scheelite-type BaMoO4 (I41/a), Pm on Ba's site; HSE06 hybrid DFT (remark: further charges may be stable; 4f levels left out); (+/0) CTL above the VBM: 4.98 eV; (+/0) CTL below the CBM: 0.60 eV
PuCl4 (Cmmm, no. 65); r2SCAN+rVV10; electron m* (∥ a): 2.5 m₀; effective electron mass in the c direction: 4.0 m₀; b-axis electron effective mass: 11 m₀
AgIr(SO4)2 (C2/m, no. 12), valence-band holes; HSE06 + SOC; thermopower at 900 K for a doping level of 1e+18 cm⁻³: 792 μV K⁻¹; thermopower at 900 K for a doping level of 1e+19 cm⁻³: 594 μV K⁻¹; thermopower at 900 K for a doping level of 1e+20 cm⁻³: 395 μV K⁻¹; thermopower at 900 K for a doping level of 1e+21 cm⁻³: 192 μV K⁻¹
ZnVTeO6 (C2/c, no. 15); r2SCAN meta-GGA; electron effective mass m_n* (density of states): 5.7 m₀; effective density of states for electrons at T = 300 K: 3.4e+20 per cm³; energy of the next same-spin conduction band above the lowest conduction band: 0.00 eV; E_CBM(opposite spin) − E_CBM: 0.38 eV; effective mass of holes: 7.5 m₀; hole DOS mass m_dh: 8.7 m₀
VWNi6 (Pmm2, no. 25), (021)-oriented surface; r2SCAN meta-GGA; E_surf: 2.69 J m-2
PbUO4 (C2/c, no. 15); r2SCAN meta-GGA; theoretical VBM–CBM gap: 2.21 eV
Ba2Pd4InSn3 (P-4m2, no. 115); r2SCAN meta-GGA; plasma energy ħω_p: 4.12 eV; v_F,rms: 4.94 ×10⁵ m/s; electrical resistivity times electron MFP: 15.2 ×10⁻¹⁶ Ω m²; plasma frequency along the direction where it is lowest: 3.41 eV; ω_p,max: 4.44 eV; resistivity–mean free path product along the best axis: 12.7 ×10⁻¹⁶ Ω m²
Sr2Pd3Sn4 (Fmmm, no. 69); r2SCAN meta-GGA; atomic volume: 24.1 A^3/atom
Ag2HgSnTe2Se2 (C2, no. 5), electrons in the conduction band; HSE06 + SOC; (S²σ/τ)_max at T = 300 K subject to abs(S) ≥ 100 μV/K: 0.95 ×10¹⁰ W/(m K² s); (S²σ/τ)_max at T = 600 K subject to abs(S) ≥ 100 μV/K: 2.6 ×10¹⁰ W/(m K² s)
Ti4N5 (I4/m, no. 87), (001)-oriented surface, Ti4N5 termination above Ti4N5; r2SCAN meta-GGA; scalar surface stress ½ Tr f (positive if tensile): 2.8 N/m
hexagonal La2O3 (P-3m1, no. 164), shear strain of +1.5% between the [1-100] and [0001] directions; HSE06 hybrid DFT (remark: doubtful); hole conductivity effective mass (directional harmonic mean): 1.575 m₀
Ba2Sn3O8 (C2/m, no. 12), Al substitutional on Sn, 2a site at (0, 0, 0); HSE06 hybrid DFT; (+/0) CTL above the VBM: 1.27 eV; (+/0) CTL below the CBM: 2.60 eV; (0/−) CTL above the VBM: 1.43 eV; (0/−) CTL below the CBM: 2.44 eV
NbAs (I41md); r2SCAN meta-GGA; Re ε_r at 633 nm wavelength: 9.3; imaginary part of the dielectric constant at a wavelength of 633 nm: 22
Cs2SnSeS2 (C2/m); r2SCAN+rVV10; hole effective mass along b: 0.82 m₀; hole effective mass m_h* at 16° from [001]: 4.8 m₀; hole effective mass at 16 degrees from the direction perpendicular to the bc plane: 8.3 m₀
C4H6N4O3Se2 (P-1), -0.8% biaxial strain in the (100) plane; HISS (remark: doubtful); hole conductivity effective mass (directional harmonic mean): 5.326 m₀
LaAlO3 (Imma), (121) surface, ending in 2 O over O; r2SCAN meta-GGA; shift of the outer O atoms toward the vacuum, relative to the slab midplane: -0.22 Å
Sn2MoO6 (P42/mnm), (101) surface, ending in O over Sn, O, O and Mo, from the bulk band edges; r2SCAN+U; surface EA: 3.68 eV
Ba3MoO6 (P21/c, no. 14), valence-band holes; HSE06 + SOC (remark: The holes are so heavy that they may hop rather than move in bands, which the calculation assumes); peak τ-scaled power factor σS²/τ at 300 K: 13 ×10¹⁰ W/(m K² s); peak τ-scaled power factor σS²/τ at 600 K: 14 ×10¹⁰ W/(m K² s)
YSc5SiSe3S2 (Cm, no. 8); r2SCAN meta-GGA; avg. distance from Y to its 6 NNs: 2.795 Å; avg. distance from Sc to its 6 NNs: 2.718 Å
Ba3PdAs4 (Immm, no. 71); r2SCAN+rVV10; main component V_zz of the EFG tensor at As: 24.6 ×10²¹ V/m²; (V_xx − V_yy)/V_zz at the As site: 0.68; magnitude of the As quadrupole coupling constant: 185 MHz; highest-frequency As NQR line: 99.3 MHz
Sc0.2In1.8Ge2O7 (C2/m, no. 12), random-alloy phase; HSE06 hybrid DFT; theoretical fundamental gap including spin–orbit effects: 4.02 eV; theoretical bandgap bowing coefficient b: 1.08 eV
LiSrSb (P4/nmm, no. 129); r2SCAN meta-GGA; crystal density: 4.286 g/cm^3; mean NN distance: 3.043 Å; lattice parameter a: 4.762 Å; c lattice constant: 7.392 Å; average Sr-site bond length (10 nearest neighbors): 3.457 Å
SrAg2Ta2O7 (Immm); r2SCAN shifted to the HSE06 gap; RI (long-wavelength limit): 2.13; high-frequency relative permittivity: 4.55; refractive index at 589 nm: 2.21; long-wavelength Δn: 0.095; optical anisotropy Δn (589 nm): 0.128; Abbe number (ν_d): 16
Mg2GeO4 (C2/m, no. 12), with the lattice vectors of Mg2SnO4; DFT (PBEsol) (remark: doubtful: a control may not isolate what it is meant to, or may not be quite as described); electron effective mass: 0.32 m₀